Computed values

| Crystal | Theory | Remark | Result |
|---|---|---|---|
| VNi2Ga/GaN(10-10) interface | r²SCAN with HSE06 band edges | this method failed its lab check | φ_Bn 0.93 eV; φ_Bp 2.23 eV |
| Cmcm TiSi2(021) on Ia-3 Gd2O3(110) | r²SCAN+rVV10 with HSE06 band edges | this method failed a lab check: a barrier's change between two metals on one substrate; 4f levels left out | φ_Bn 1.36 eV; φ_Bp 4.03 eV |
| RuAl(110) on a MgO(001) substrate | r²SCAN+rVV10 with HSE06 band edges | - | φ_Bn 3.31 eV |
| Co(0001) on a BeO(10−10) substrate | r²SCAN+rVV10 with HSE06 band edges | - | φ_Bn 5.25 eV |
| Tl/AlGaSb2(001) interface | r²SCAN with HSE06 band edges | this method failed a lab check: a barrier's change between two contacts on one III–V crystal; this method failed a lab check: a barrier's change between two nitrides or other such compounds on Si or Ge | φ_Bn 0.65 eV; φ_Bp 0.19 eV |
| Im-3m Ta(110) on P42/mnm SnO2(100) | r²SCAN+rVV10 with HSE06 band edges | this method failed a lab check: a barrier's change between two metals on one substrate | φ_Bn -0.56 eV; φ_Bp 3.41 eV |
| Ir(111)/Li3P(0001) | r²SCAN+rVV10 with HSE06 band edges | this method failed a lab check: a barrier's change between two metals on one substrate | φ_Bn 0.755 eV; φ_Bp 0.530 eV |
| Ca/AlP(001) interface | r²SCAN with HSE06 band edges | this method failed a lab check: a barrier's change between two contacts on one III–V crystal; this method failed a lab check: a barrier's change between two nitrides or other such compounds on Si or Ge | φ_Bn 0.0329 eV; φ_Bp 2.22 eV |
| HfN(100)/Mg2NF(001) | r²SCAN+rVV10 with HSE06 band edges | this method failed a lab check: a barrier's change between two metals on one substrate | φ_Bn 0.0127 eV; φ_Bp 3.66 eV |
| monolayer PdS2 on TiSe2 | r²SCAN+rVV10 with HSE06 band edges | this method failed a lab check: a barrier's change between two contacts, against spectra | φ_Bn 1.298 eV; φ_Bp 0.939 eV |
| Pd3S(110)/cubic GaN(110) | r²SCAN+rVV10 with HSE06 band edges | this method failed a lab check: a barrier's change between two metals on one substrate | φ_Bn 1.30 eV; φ_Bp 1.70 eV |
| Ni(111) on GeO2(110) (rutile structure) | r²SCAN+rVV10 with HSE06 band edges | - | φ_Bn 1.29 eV |
| amorphous Hf2La2O7 on GaN | r²SCAN with hybrid band edges | a learned potential made the glass; this method failed a lab check: barrier for electrons | conduction-band offset ΔE_c (Hf2La2O7 relative to GaN) 1.92 eV |
| TiGa3/β-Ga2O3(100) interface | r²SCAN with HSE06 band edges | this method failed its lab check | φ_Bn 0.09 eV; φ_Bp 4.10 eV |
| TiSi2/Si(111) interface, with segregated Ir | r²SCAN with HSE06 band edges | this method failed its lab check | φ_Bn 0.54 eV; φ_Bp 0.58 eV |
| Al(100)/CuGaO2(01-12) | r²SCAN+rVV10 with HSE06 band edges | this method failed a lab check: a barrier's change between two metals on one substrate | φ_Bn 0.608 eV; φ_Bp 1.83 eV |